crystal & space group & case & functional & remark & result \\
\hline
Au$_3$ScO$_6$ & P$\bar{1}$ & self-trapped hole (STH) & r2SCAN meta-GGA & no self-trapped carrier was found & E$_{ST}$ 0.00 eV \\
lanthanum orthotantalate & Cmc2$_1$ & self-localized electron & r2SCAN meta-GGA & The perfect crystal gains by a distortion that a defect or a carrier set off in another calculation, so it is probably unstable at 0 K, and these numbers are for the undistorted form; no self-trapped carrier was found & E$_{ST}$ 0.00 eV \\
InAsF$_6$ & R$\bar{3}$ & self-trapped hole (STH) & r2SCAN meta-GGA & - & E$_{ST}$ 1.58 eV; trap level above the valence band edge 3.36 eV; lattice distortion energy 1.78 eV; hopping barrier 0.45 eV \\